Calculated properties

Formula & Space group & Theory & Cv(50 K) [J/(mol K)] & Cv(100 K) [J/(mol K)] & Cv(200 K) [J/(mol K)] & Cv(298 K) [J/(mol K)] & Cv(600 K) [J/(mol K)] & Cv(1000 K) [J/(mol K)] \\
\hline
BaTi3(BO3)4 & C2 & r2SCAN+U & 38 & 120 & 244 & 318 & 424 & 468 \\
K5Te3 & #87 & r2SCAN+rVV10 & 116.8 & 170.4 & 191.2 & 196.0 & 198.4 & 199.2 \\
TlHCO2 & #52 & r²SCAN & 38.0 & 59.0 & 71.5 & 78.0 & 96.0 & 109.0 \\
Ba3Ge6O12N2 & #147 & r²SCAN & 104 & 218 & 352 & 428 & 522 & 554 \\
SrAlRuO6 & #149 & r²SCAN & 29.7 & 68.4 & 128.7 & 165.6 & 206.1 & 217.8 \\
BaSnSi3O9 & #188 & r²SCAN & 39 & 94 & 176 & 230 & 304 & 330 \\
LiBF4 & P3121 & r²SCAN & 31.8 & 49.2 & 79.8 & 101.4 & 130.8 & 142.2 \\
AlTiO3 & P1 & r2SCAN+U & 3.5 & 21.0 & 62.0 & 87.0 & 113.0 & 120.5 \\